Simulation summary

PdZnZr in P6₃/mmc, #194
functional: DFT (r2SCAN)
cell volume V (6 atoms): 99.72 Å³

Pd2AuTl in P42/mmc
functional: DFT (r2SCAN)
cell volume V: 279.2 Å³
number of formula units Z: 4
volume per atom: 17.45 Å³

CaHf₂O₆Sr in P4/mmm, #123
functional: DFT (LDA)
cell volume V: 132.6 Å³
number of formula units Z: 1

NbMn2 in P63/mmc
functional: DFT-PBEsol
cell volume V (Z = 4): 152.6 Å³

Cs₂HfSeTe₂ in C222₁, #20
functional: DFT (r2SCAN)
cell volume V (24 atoms): 1027 Å³

beta-Li₃O₄V
functional: DFT (r2SCAN)
cell volume V: 167.5 Å³
number of atoms in the cell: 16

Cd2AlGa3S8 in C2
functional: DFT-PBEsol
cell volume V: 619.0 Å³
number of formula units Z: 2
volume per atom: 22.11 Å³

C₂HfN₂W₃ in R3̄m, #166
functional: DFT (r2SCAN)
cell volume V (hexagonal axes, Z = 3): 257.8 Å³

HfSiS in P4/nmm
functional: DFT-PBEsol
cell volume V (6 atoms): 97.51 Å³

O₈Si₂SnTi in Pmmm, #47
functional: rigid-ion Morse (force field)
cell volume V: 235.2 Å³
number of atoms in the cell: 24

HgHo₃ in Pnma, #62
functional: DFT (r2SCAN)
cell volume V (16 atoms): 462.1 Å³
volume per atom: 28.88 Å³

O₃Sc₂ in R3̄c, #167
functional: DFT (r2SCAN)
cell volume V (hexagonal axes, Z = 6): 353.5 Å³
volume per atom: 11.78 Å³

CdSc2O2 in I4/mmm
functional: DFT (r2SCAN)
cell volume V (Z = 2): 153.8 Å³

AsBGe₃Mn₆Nb₆Si in P3, #143
functional: DFT (r2SCAN)
cell volume V (18 atoms): 263.0 Å³

HoIr₂Si in I4₁/amd, #141
functional: DFT-PBE
cell volume V (Z = 8): 574.4 Å³

InP in P-6m2
functional: DFT (LDA)
cell volume V (2 atoms): 40.98 Å³

AlKO₆Zr₂ in Amm2, #38
functional: DFT (r2SCAN)
cell volume V: 359.7 Å³
number of atoms in the cell: 20

Sr2PdO3 in Immm
functional: DFT-PBEsol
cell volume V (Z = 2): 177.4 Å³

zinc-blende CdSe
functional: DFT (LDA)
cell volume V: 220.3 Å³
number of formula units Z: 4
volume per atom: 27.54 Å³

chalcopyrite ZnSnP2 in I-42d
functional: DFT (r2SCAN)
cell volume V: 361.0 Å³
number of formula units Z: 4

PtSi in Fm3̄m, #225
functional: MACE-MPA-0 (machine-learned potential)
cell volume V (Z = 4): 128.3 Å³

Au₃Ge₃Sr in P2₁/m, #11
functional: DFT (r2SCAN)
cell volume V: 330.0 Å³
number of atoms in the cell: 14
volume per atom: 23.57 Å³

Ge₂Si₅ in R3m, #160
functional: DFT-PBEsol
cell volume V (hexagonal axes): 870.9 Å³
number of atoms in the cell: 42

Fe₂O₉SrTa₂ in Cmc2₁, #36
functional: PBE+U
cell volume V (56 atoms): 831.6 Å³
volume per atom: 14.85 Å³

O₂₃Si₁₂ in P1, #1
functional: DFT (r2SCAN)
cell volume V: 511.3 Å³
number of formula units Z: 1

ε-NTi₂ in P4₂/mnm, #136
functional: RPBE
cell volume V: 76.32 Å³
number of formula units Z: 2
volume per atom: 12.72 Å³

HfAgCuAl in F-43m
functional: SCAN
cell volume V: 253.3 Å³
number of atoms in the cell: 16

Hg₂MgS₅Zn₂ in Imm2, #44
functional: PET-OMAD-S (machine-learned potential)
cell volume V: 443.4 Å³
number of formula units Z: 2

SrPt2As2 in P4/nmm
functional: optB88-vdW
cell volume V (10 atoms): 210.0 Å³

C₂NZr₃ in P3̄m1, #164
functional: MACE-MPA-0 (machine-learned potential)
cell volume V (6 atoms): 77.03 Å³

ilmenite-type CdO₃Sn
functional: DFT-PBEsol
cell volume V (hexagonal axes): 389.3 Å³
number of atoms in the cell: 30
volume per atom: 12.98 Å³

NaZnGe in P63/mmc
functional: DFT (r2SCAN)
cell volume V: 116.3 Å³
number of formula units Z: 2